{"compound": "MoFeLaCaO₆", "space_group": "P2₁", "method": "r2SCAN+U", "bulk modulus B_0 [GPa]": 177}
{"compound": "Fm-3m RbI(100) on Fm-3m K2Se(110)", "method": "r2SCAN+rVV10 with HSE06 band edges", "VBM of RbI relative to K₂Se [eV]": -1.25, "CBM of RbI relative to K₂Se [eV]": 0.392}
{"compound": "sarcopside-type Ni₃P₂O₈", "method": "r2SCAN+U", "density ρ [g cm⁻³]": 4.38, "energy relative to competing phases [meV/atom]": -31}
{"compound": "C₆H₉BrN₂O₆P₂", "space_group": "P1̄", "method": "r2SCAN+rVV10", "bulk modulus B_0 [GPa]": 20}
{"compound": "Nb₃ZrB₄", "space_group": "Pmm2", "method": "r2SCAN", "average Bader charge of Zr [e]": 1.48, "average Bader charge of Nb [e]": 1.00, "average Bader charge of B [e]": -1.12}
{"compound": "Li₃Fe₂P₂O₈F₂", "space_group": "P1̄", "method": "HSE06", "maximum magnitude of the atomic-sphere moment μ(Fe) [μB]": 4.08}
{"compound": "Pd5Pt4Ge4", "space_group": "I4/m", "method": "r2SCAN", "principal component of the electric field gradient at the germanium site [×10²¹ V/m²]": 7.36, "η of the EFG at Ge": 0.19, "magnitude of the Ge quadrupole coupling constant [MHz]": 34.9, "highest Ge NQR frequency [MHz]": 5.79}
{"compound": "PbCuMn₂", "space_group": "F4̄3m", "method": "PET-OMat-S (machine-learned potential)", "softest optical mode frequency at q = 0 (negative if unstable) [1/cm]": 110.3}
{"compound": "Ta₈N", "space_group": "P4₂/mnm", "method": "r2SCAN", "softest optical mode frequency at q = 0 (negative if unstable) [1/cm]": 61.53}
{"compound": "CaCN₂", "space_group": "R3̄m", "system": "evaluated at temperature T = 600 K", "method": "r2SCAN", "wavenumber below which modes carry 50% of the heat in a polycrystal with 100 nm grains [1/cm]": 128, "wavenumber below which modes carry 90% of the heat in a polycrystal with 100 nm grains [1/cm]": 228}
{"compound": "Sn₃Ba₂O₈", "space_group": "C2/m", "method": "SevenNet-l3i5 (machine-learned potential)", "Hill-averaged shear modulus G_H [GPa]": 35.48, "Young's modulus (Voigt–Reuss–Hill average) [GPa]": 94.69, "Hill-averaged Poisson ratio": 0.335, "polycrystalline longitudinal sound velocity [km/s]": 4.987, "transverse elastic wave velocity in the polycrystal [km/s]": 2.486, "elastic Debye temperature θ_D [K]": 323.7}
{"compound": "Bi₂IrZr₄", "space_group": "I4/mcm", "method": "r2SCAN", "shear elastic modulus [GPa]": 51.1, "Young's modulus of elasticity [GPa]": 129, "ν": 0.26, "density ρ [g cm⁻³]": 9.61, "bulk modulus B [GPa]": 88.0, "A^U": 0.22}
{"compound": "Bi₂Pb₁₂Se₁₅", "space_group": "R3̄m", "method": "r2SCAN+rVV10", "magnetic moment per atom [μB per atom]": 0.00}
{"compound": "smithsonite (ZnCO₃)", "system": "under 4.5 GPa", "method": "HSE06", "computed band gap [eV]": 5.91}
{"compound": "Y₄S₃", "space_group": "C2/m", "method": "r2SCAN", "absorptive part of the interband relative permittivity at 3 eV": 4.2, "absorptive part of the interband relative permittivity at 5 eV": 3.1}
{"compound": "bixbyite In2O3", "space_group": "Ia-3", "system": "Zn on In's site next to a vacancy of In", "method": "HSE06", "remark": "the host may rearrange around Zn_In–v_In(0)", "pair binding energy (positive means attraction) for Fermi energy at mid-gap [eV]": 0.87, "pair binding energy (positive means attraction) for neutral pair from neutral constituents [eV]": 1.36}